hexagonal YRhIn in P-62m, no. 189 was studied in r²SCAN+rVV10, where its unit cell volume (Z = 3) equals 187.7 Å³. cubic TaTcIrAl in P-43m, no. 215 was studied in PET-MAD-S 1.6 (machine-learned potential), where its volume of the unit cell equals 238.3 Å³ and its number of atoms in the cell equals 16. Within r2SCAN meta-GGA, tetragonal TaZr₂ in I4/mmm, no. 139 is found to have a volume of the conventional unit cell (6 atoms) of 131.4 Å³. Within r²SCAN+rVV10, monoclinic V₂Mo₂O₁₁ in P2₁/m, no. 11 is found to have a conventional cell volume of 366.9 Å³, a number of formula units Z of 2 and a volume per atom of 12.23 Å³. orthorhombic Pb₃CrO₆ in Cmc2₁, no. 36 was studied in r2SCAN meta-GGA, where its conventional cell volume equals 693.6 Å³, its number of formula units Z equals 4 and its volume per atom equals 17.34 Å³. Within PET-OMat-S (machine-learned potential), tetragonal SrRuP in P4/nmm, no. 129 is found to have a volume of the unit cell (Z = 2) of 148.3 Å³. Within r2SCAN meta-GGA, V2Ru4GaSi in P42/mmc is found to have a unit cell volume of 209.7 Å³ and a number of atoms in the cell of 16. farringtonite Mg₃(PO₄)₂ was studied in RPBE, where its volume of the conventional unit cell (Z = 2) equals 343.2 Å³.